First-principles data

formula, symmetry, functional, remark, result
BaSiN2, Cmce, PET-MAD-S 1.6 (machine-learned potential), -, volume of the unit cell 487.4 Å³; number of atoms in the cell 32; volume per atom 15.23 Å³
Fr4 Na4 Se1 Te3, "I4mm, No. 107", hybrid DFT (HSE06), -, volume of the unit cell 966.3 Å³; number of atoms in the cell 24; volume per atom 40.26 Å³
Hf1 Ta2 W4, "I4/mmm, No. 139", DFT (r2SCAN), -, volume of the unit cell 239.0 Å³; number of formula units Z 2
CsAsN2, Fd-3m, PET-OMat-S (machine-learned potential), -, volume of the unit cell 572.4 Å³; number of atoms in the cell 32
Nb3MoRu2, P4/mmm, HSE12s, -, volume of the unit cell (Z = 1) 94.87 Å³; volume per atom 15.81 Å³
Br1 Cl3 Mo1, "C2/m, No. 12", rVV10, -, volume of the unit cell 486.9 Å³; number of atoms in the cell 20
Cl6 Mo5 Se6, "P31m, No. 157", r2SCAN+rVV10, -, volume of the unit cell (Z = 1) 366.9 Å³
Ga1 Mg1 Rh2, "Fm-3m, No. 225", rMS-RPBEl, -, volume of the unit cell (Z = 4) 224.6 Å³
Zn2TeSe, P-4m2, hybrid DFT (HSE06), -, volume of the unit cell 208.0 Å³; number of formula units Z 2; volume per atom 25.99 Å³
CONBr, Cmc21, HSE06+D3, -, volume of the unit cell 308.6 Å³; number of formula units Z 4
Br1 Cl2 Ni1 Tl1, "I4/mcm, No. 140", r2SCAN+U+rVV10, -, volume of the unit cell (20 atoms) 468.2 Å³; volume per atom 23.41 Å³
Ag1 Al4 Mg2 Pd3, "P1, No. 1", DFT (r2SCAN), -, volume of the unit cell 163.8 Å³; number of formula units Z 1
Co1 O6 Pt3, "Cmmm, No. 65", hybrid DFT (HSE06), not the ground state, volume of the unit cell 220.6 Å³; number of atoms in the cell 20; volume per atom 11.03 Å³
S3 Sb2, "R-3m, No. 166", r2SCAN+D3(BJ), -, volume of the unit cell (hexagonal axes) 362.4 Å³; number of formula units Z 3; volume per atom 24.16 Å³
O3 Sr1 V1, "P4mm, No. 99", hybrid DFT (HSE06), -, volume of the unit cell 57.80 Å³; number of formula units Z 1; volume per atom 11.56 Å³
Ta5CrMn6, Immm, MACE-MPA-0 (machine-learned potential), -, volume of the unit cell 334.5 Å³; number of atoms in the cell 24
Hg2 Mg1, "I4/mmm, No. 139", DFT-PBEsol, -, volume of the unit cell 126.7 Å³; number of formula units Z 2; volume per atom 21.11 Å³
La3Ni7Rh2, R-3m, DFT (r2SCAN), -, "volume of the unit cell (hexagonal axes, 36 atoms) 566.3 Å³; volume per atom 15.73 Å³"
TaRuCoPt, Pmmm, DFT (r2SCAN), -, volume of the unit cell 55.87 Å³; number of formula units Z 1
fcc Ag, -, MEAM (force field), -, volume of the unit cell 67.57 Å³; number of atoms in the cell 4
C3 V2 Zr2, "C2/m, No. 12", DFT (r2SCAN), -, volume of the unit cell 174.2 Å³; number of atoms in the cell 14
Ag2 Cd1 Sn1, "Fm-3m, No. 225", PET-MAD-S 1.6 (machine-learned potential), -, volume of the unit cell (16 atoms) 322.2 Å³
Co2Si, P63/mmc, DFT-PBEsol, -, volume of the unit cell (Z = 2) 62.45 Å³; volume per atom 10.41 Å³
In1 O3 Rb3, "C2/m, No. 12", DFT (r2SCAN), -, volume of the unit cell 619.9 Å³; number of atoms in the cell 28